weberite-type Pr$_3$NbO$_7$ by r2SCAN meta-GGA → average net Bader charge per Pr atom 2.23 e, average net Bader charge per Nb atom 2.87 e, average net Bader charge per O atom -1.36 e
Na$_8$I$_3$Br$_4$ (C2/m) by r2SCAN+rVV10 → average net Bader charge per Na atom 0.86 e, average net Bader charge per I atom -0.90 e, average net Bader charge per Br atom -0.91 e
WCdRa2O6 (Fm-3m, no. 225) by r2SCAN meta-GGA → average net Bader charge per Ra atom 1.65 e, average net Bader charge per Cd atom 1.34 e, average net Bader charge per W atom 3.10 e, average net Bader charge per O atom -1.29 e
Rb4PoO (Cmcm) by r2SCAN+rVV10 → average net Bader charge per Rb atom 0.74 e, average net Bader charge per Po atom -1.46 e, average net Bader charge per O atom -1.49 e
double perovskite CaFeTi$_2$O$_6$ by r2SCAN+U → average net Bader charge per Ca atom 1.59 e, average net Bader charge per Fe atom 1.47 e, average net Bader charge per Ti atom 2.39 e, average net Bader charge per O atom -1.31 e
Sc$_3$NiAl$_3$Ge$_2$ (P$\bar{6}$2m) by r2SCAN meta-GGA → average net Bader charge per Sc atom 1.49 e, average net Bader charge per Ni atom -3.12 e, average net Bader charge per Al atom 1.16 e, average net Bader charge per Ge atom -2.42 e
high boracite (Mg$_3$B$_7$O$_{13}$Cl) by r2SCAN meta-GGA → average net Bader charge per Mg atom 1.78 e, average net Bader charge per B atom 2.43 e, average net Bader charge per O atom -1.65 e, average net Bader charge per Cl atom -0.89 e
Sc3PuS4 (R-3m) by r2SCAN meta-GGA → average net Bader charge per Sc atom 1.65 e, average net Bader charge per Pu atom 1.32 e, average net Bader charge per S atom -1.57 e
C$_{18}$H$_{20}$O$_2$ (P$\bar{1}$) by r2SCAN+rVV10 → average net Bader charge per C atom 0.04 e, average net Bader charge per H atom 0.08 e, average net Bader charge per O atom -1.21 e
La3Mg2TaO9 (P21/c) by r2SCAN meta-GGA → average net Bader charge per La atom 2.14 e, average net Bader charge per Mg atom 1.75 e, average net Bader charge per Ta atom 2.97 e, average net Bader charge per O atom -1.43 e
ordered W$_{0.5}$Mo$_{0.5}$TeSe (P$\bar{6}$m2) by r2SCAN+rVV10 → average net Bader charge per W atom 1.20 e, average net Bader charge per Mo atom 0.63 e, average net Bader charge per Te atom -0.30 e, average net Bader charge per Se atom -0.61 e
TiTaMn$_2$ (P4/mmm) by r2SCAN meta-GGA → average net Bader charge per Ti atom 1.21 e, average net Bader charge per Ta atom 0.62 e, average net Bader charge per Mn atom -0.91 e
LiVO$_2$F$_2$ (P2$_1$/c) by r2SCAN meta-GGA → average net Bader charge per Li atom 0.92 e, average net Bader charge per V atom 2.39 e, average net Bader charge per O atom -0.92 e, average net Bader charge per F atom -0.74 e
La3CoSn (P-1) by r2SCAN meta-GGA → average net Bader charge per La atom 0.88 e, average net Bader charge per Co atom -1.15 e, average net Bader charge per Sn atom -1.48 e
TlInNpCl6 (P42nm) by r2SCAN+U → average net Bader charge per Tl atom 0.80 e, average net Bader charge per In atom 0.86 e, average net Bader charge per Np atom 2.36 e, average net Bader charge per Cl atom -0.67 e
Pt$_2$Al$_3$ (P$\bar{3}$m1) by r2SCAN meta-GGA → average net Bader charge per Pt atom -3.13 e, average net Bader charge per Al atom 2.09 e
C7H3BrFNO3 (P21) by r2SCAN+rVV10 → average net Bader charge per C atom 0.28 e, average net Bader charge per H atom 0.15 e, average net Bader charge per O atom -0.71 e, average net Bader charge per N atom 0.39 e, average net Bader charge per Br atom 0.01 e, average net Bader charge per F atom -0.69 e
MgZr$_3$Mn$_2$ (P4/mmm) by r2SCAN meta-GGA → average net Bader charge per Mg atom 1.15 e, average net Bader charge per Zr atom 0.19 e, average net Bader charge per Mn atom -0.85 e
Y$_4$BCl$_5$ (C2/m) by r2SCAN+rVV10 → average net Bader charge per Y atom 1.70 e, average net Bader charge per B atom -2.62 e, average net Bader charge per Cl atom -0.84 e
GaPSe$_4$ (P$\bar{4}$2c) by r2SCAN+rVV10 → average net Bader charge per Ga atom 1.11 e, average net Bader charge per P atom 0.48 e, average net Bader charge per Se atom -0.40 e
K2Pd3PaS6 (Fmmm) by r2SCAN meta-GGA → average net Bader charge per K atom 0.86 e, average net Bader charge per Pd atom 0.26 e, average net Bader charge per Pa atom 2.26 e, average net Bader charge per S atom -0.79 e
Tm$_5$Co$_4$Si$_{14}$ (P2$_1$/c) by r2SCAN meta-GGA → average net Bader charge per Tm atom 1.57 e, average net Bader charge per Co atom -0.69 e, average net Bader charge per Si atom -0.36 e
Ca2Zn4GaAl3 (P-4m2) by r2SCAN meta-GGA → average net Bader charge per Ca atom 1.37 e, average net Bader charge per Zn atom -1.08 e, average net Bader charge per Ga atom -0.43 e, average net Bader charge per Al atom 0.67 e